First-principles data

Formula & Space group & Theory & Result \\
\hline
Mg2Ga2S2Se3 & P-3m1 & rev-vdW-DF2 & unit cell volume (Z = 1) 200.9 Å³ \\
α-PbO2-type SnO2 & Pbcn & GGA-PBEsol & volume of the unit cell 146.7 Å³; number of atoms in the cell 12 \\
SnY2 & P63/mmc & r²SCAN & unit cell volume 166.4 Å³; number of formula units Z 2 \\
BiAuO(SO4) & P21/c & r²SCAN+rVV10 & volume of the conventional unit cell 910.1 Å³; number of formula units Z 8 \\